Calculated properties

Q: What does r2SCAN shifted to the HSE06 gap give for Ra4Cu2Sc2O9 in Fmmm?
A: The refractive index at 589 nm (along a) is 2.00, the refractive index at 589 nm (along b) is 3.07 and the refractive index at 589 nm (along c) is 2.44.

Q: What does r2SCAN+rVV10 give for K2Bi2Ti3O10 in No. 41?
A: The calculated band gap is 2.98 eV.

Q: What does r2SCAN+rVV10 give for amorphous Hf77Ti13Si10 oxide (remark: a learned potential made the glass; this method failed its lab check; its conductivities tend to be low)?
A: The Allen-Feldman thermal conductivity at 300 K is 0.791 W/(m K) and the thermal diffusivity at 300 K is 0.319 mm²/s.

Task: estimate the DFT-r2SCAN result for La2NiRh3 in No. 166.
Answer: elastic constant (C11) 200 GPa, elastic constant (C12) 103 GPa, elastic constant (C13) 103 GPa, elastic constant (C33) 216 GPa, elastic constant (C44) 31.0 GPa and elastic constant (C14) 11.8 GPa

Q: What does DFT-HSE06 give for the (010) surface of NiCu2Sn4 in No. 12 (6.2 Å thick) (remark: doubtful: it includes the strain energy of another functional's geometry)?
A: The surface energy is 0.93 J/m².

Q: What does DFT-r2SCAN give for VRh4Ga3 in P4/mmm?
A: The formation energy is -0.67 eV per atom.

Task: estimate the r2SCAN with HSE06 band edges result for a Mg substitutional on Sc in Sc6TeO12 in No. 148 (under the most favorable growth conditions for the defect) (remark: further charges may be stable).
Answer: formation energy with Fermi level at valence band top (charge +1) 0.80 eV, formation energy with Fermi level at valence band top (charge 0) 1.77 eV and formation energy with Fermi level at valence band top (charge -1) 2.95 eV

Task: estimate the DFT-r2SCAN result for Mg2GeS4 in No. 62.
Answer: electron mass (along c) 0.52 m_e, electron mass (along b) 0.57 m_e and electron mass (along a) 0.90 m_e